Simulation summary

Within PBE, hexagonal Cu4KLa (#191) is found to have a cell volume of 141.5 Å³ and a number of atoms in the cell of 6. Li2TiSe3 (Imm2) was studied in MS2, where its cell volume V (Z = 2) equals 291.1 Å³ and its volume per atom equals 24.26 Å³. Within AM05, Pb2Nb2O3(SeO3)4 (C2/c) is found to have a unit-cell volume of 1473 Å³ and a number of atoms in the cell of 92. hexagonal InPb3Zr5 (#193) was studied in r2SCAN, where its unit-cell volume equals 412.9 Å³ and its number of formula units Z equals 2. Within r2SCAN, PrCuO2 (R-3m) is found to have a unit cell volume (hexagonal axes) of 211.6 Å³ and a number of atoms in the cell of 12. Within PBE+U, Li6MnO5 (I4mm) is found to have a cell volume V of 209.3 Å³ and a number of atoms in the cell of 24. Within r2SCAN+rVV10, orthorhombic Br3F6HOPSb (#62) is found to have a volume of the unit cell of 974.0 Å³ and a number of formula units Z of 4. Within PET-MAD-S 1.6+D3(BJ) (machine-learned potential), monoclinic AlB3N2P2 (#11) is found to have a volume of the unit cell of 210.0 Å³ and a number of atoms in the cell of 16. Rh7Ni2 (P-31m) was studied in MACE-MPA-0 (machine-learned potential), where its unit-cell volume (Z = 1) equals 122.6 Å³. cubic GaLi3 (#225) was studied in PBE+D3, where its volume of the unit cell equals 240.0 Å³ and its number of atoms in the cell equals 16. Within r2SCAN, tetragonal LaLiMo2O8 (#82) is found to have a conventional cell volume (Z = 2) of 321.6 Å³ and a volume per atom of 13.40 Å³. zinc-blende magnesium selenide (#216) was studied in LDA, where its cell volume V equals 203.3 Å³, its number of atoms in the cell equals 8 and its volume per atom equals 25.41 Å³. cubic Cu5Sc (#216) was studied in SCAN, where its conventional cell volume (Z = 4) equals 311.5 Å³ and its volume per atom equals 12.98 Å³. Within PBEsol, rhombohedral ordered Sc0.6Al0.4N (#166) is found to have a cell volume (hexagonal axes, 30 atoms) of 300.4 Å³ and a volume per atom of 10.01 Å³. triclinic F6PaPd (#2) was studied in r2SCAN+rVV10, where its unit cell volume (Z = 1) equals 117.4 Å³. orthorhombic AlGa2NP2 (#44) was studied in SevenNet-0 (machine-learned potential), where its unit cell volume equals 208.3 Å³ and its number of formula units Z equals 2. cubic CMgO3Sc3 (#221) was studied in r2SCAN, where its cell volume V (Z = 1) equals 88.96 Å³. Within PBE+D3(BJ), tetragonal LaOI (lanthanum oxide iodide) (#129) is found to have a volume of the unit cell of 153.9 Å³ and a number of atoms in the cell of 6. rhombohedral B10C10Li14Pt5 (#166) was studied in optB88-vdW, where its unit cell volume (hexagonal axes) equals 1085 Å³ and its number of formula units Z equals 3. TaRu3C (Pm-3m) was studied in r2SCAN, where its volume of the conventional unit cell equals 65.40 Å³ and its number of formula units Z equals 1. Within BLYP, L21 Mn2SiV is found to have a unit cell volume (16 atoms) of 188.6 Å³. Within MACE-MPA-0 (machine-learned potential), monoclinic CuO8Sb2Sr2 (#12) is found to have a conventional cell volume (26 atoms) of 463.8 Å³. Within PBEsol, PbTiO2Te (P4/mmm) is found to have a volume of the conventional unit cell of 90.44 Å³, a number of atoms in the cell of 5 and a volume per atom of 18.09 Å³. Within PBEsol, cubic MoO6PbSr2 (#225) is found to have a cell volume V (40 atoms) of 620.1 Å³ and a volume per atom of 15.50 Å³.